1. Sr4CrN4 [Pnma]: r2SCAN shifted to the HSE06 gap calculated E_onset − E_g 0.38 eV, direct optical absorption onset E_onset at 10 μm⁻¹ 2.65 eV, α at 589 nm (direct transitions only) 0.00 per μm, theoretical maximum power conversion efficiency of a 0.5 μm thick solar cell from direct absorption 12.6 %
2. monoclinic YTa3N6 [P2_1/m]: r2SCAN shifted to the HSE06 gap calculated E_onset − E_g 0.26 eV, direct optical absorption onset E_onset at 10 μm⁻¹ 2.34 eV, α at 589 nm (direct transitions only) 6.8 per μm, theoretical maximum power conversion efficiency of a 0.5 μm thick solar cell from direct absorption 26.6 %
3. rhombohedral Na4GaRh3S8 [R-3m]: r2SCAN shifted to the HSE06 gap calculated E_onset − E_g 0.21 eV, direct optical absorption onset E_onset at 10 μm⁻¹ 2.77 eV, α at 589 nm (direct transitions only) 0.00 per μm, theoretical maximum power conversion efficiency of a 0.5 μm thick solar cell from direct absorption 13.7 %
4. rhombohedral Na4PmTb3Te8 [R-3m]: r2SCAN+rVV10 shifted to the HSE06 gap (remark: 4f levels left out) calculated E_onset − E_g 1.03 eV, direct optical absorption onset E_onset at 10 μm⁻¹ 2.83 eV, α at 589 nm (direct transitions only) 0.050 per μm, theoretical maximum power conversion efficiency of a 0.5 μm thick solar cell from direct absorption 5.9 %